Compound	Space group	Theory	Remark	Result
CsOsF6	R-3	hybrid DFT (HSE06)	-	conventional cell volume (hexagonal axes, 24 atoms) 472.5 Å³; volume per atom 19.69 Å³
CdHfPd2	Fm-3m	SCAN	-	conventional cell volume (Z = 4) 272.2 Å³
FeNi5Pd6	P2/m	DFT (r2SCAN)	-	conventional cell volume 156.7 Å³; number of atoms in the cell 12
double perovskite La2NiTiO6	-	DFT (PBE)	-	conventional cell volume 247.2 Å³; number of atoms in the cell 20; volume per atom 12.36 Å³
Pt5AgP	P4/mmm	DFT (r2SCAN)	-	conventional cell volume (Z = 1) 108.5 Å³
K2CuGaF6	C2/m	DFT (PBEsol)	-	conventional cell volume (Z = 2) 361.4 Å³
Ba2Ir2Zn	Immm	DFT (PBEsol)	-	conventional cell volume (Z = 2) 240.3 Å³
InAs	Pa-3	r2SCAN+rVV10	-	conventional cell volume 410.9 Å³; number of atoms in the cell 16
CuCdAlTe3	Cm	DFT (PBEsol)	-	conventional cell volume (12 atoms) 350.1 Å³; volume per atom 29.18 Å³
TiNb2Co4Ag	C2/m	DFT (r2SCAN)	doubtful	conventional cell volume 220.9 Å³; number of formula units Z 2
TiAl3-type TaPd3	-	OFR2	-	conventional cell volume 119.8 Å³; number of formula units Z 2
HfPdNiGa	F-43m	SCAN	-	conventional cell volume (Z = 4) 235.1 Å³
MoNi5Si6	P4mm	HSE12s+SOC	-	conventional cell volume (12 atoms) 140.7 Å³
C15 LaRu2	Fd-3m	r2SCAN+D3	-	conventional cell volume 445.9 Å³; number of formula units Z 8; volume per atom 18.58 Å³
CrMoBr6	P42/m	r2SCAN+rVV10	-	conventional cell volume 464.6 Å³; number of formula units Z 2
AlBAs2	P-4m2	PET-MAD-S 1.6 (machine-learned potential)	-	conventional cell volume 144.3 Å³; number of atoms in the cell 8; volume per atom 18.04 Å³
Ir2Si	Fm-3m	DFT-LDA	-	conventional cell volume (12 atoms) 172.2 Å³
AgSnN	P63mc	DFT (PBEsol)	-	conventional cell volume (6 atoms) 96.92 Å³
ordered Hf0.25Zr0.75Cl2	R3m	HSE06+D3	-	conventional cell volume (hexagonal axes) 773.8 Å³; number of atoms in the cell 36; volume per atom 21.50 Å³
α-Sn	Fd-3m	LAK	-	conventional cell volume 304.4 Å³; number of atoms in the cell 8; volume per atom 38.05 Å³
NiSi2P3	Cm	PET-OMat-S (machine-learned potential)	-	conventional cell volume 420.3 Å³; number of formula units Z 4
Co2Ge3O8	R-3m	r2SCAN+U	-	conventional cell volume (hexagonal axes) 418.1 Å³; number of formula units Z 3
Li2CuTaTe4	P-42m	DFT (r2SCAN)	-	conventional cell volume 259.9 Å³; number of atoms in the cell 8; volume per atom 32.49 Å³
Ti3Co5B2	P4/mbm	DFT (r2SCAN)	-	conventional cell volume (20 atoms) 216.4 Å³; volume per atom 10.82 Å³
Li2TaNbO6	R3	PET-MAD-S 1.6+D3(BJ) (machine-learned potential)	-	conventional cell volume (hexagonal axes) 310.5 Å³; number of atoms in the cell 30; volume per atom 10.35 Å³
Cr3SbO6	R-3	r2SCAN+U+rVV10	-	conventional cell volume (hexagonal axes) 724.8 Å³; number of formula units Z 6
AgAlO2	R3m	DFT (r2SCAN)	-	conventional cell volume (hexagonal axes, 12 atoms) 128.6 Å³; volume per atom 10.72 Å³
chalcopyrite GaAlAs2	-	PET-MAD-S 1.6 (machine-learned potential)	-	conventional cell volume 366.2 Å³; number of formula units Z 4
W2CoPt	I4/mmm	DFT (PBEsol)	-	conventional cell volume 111.6 Å³; number of formula units Z 2; volume per atom 13.95 Å³
MnFeCo2	Immm	DFT (PBE)	-	conventional cell volume 92.44 Å³; number of atoms in the cell 8
Sc2Ru2In	P4/mbm	DFT (r2SCAN)	-	conventional cell volume (Z = 2) 180.7 Å³
TiH	R-3m	DFT (r2SCAN)	-	conventional cell volume (hexagonal axes, Z = 6) 119.5 Å³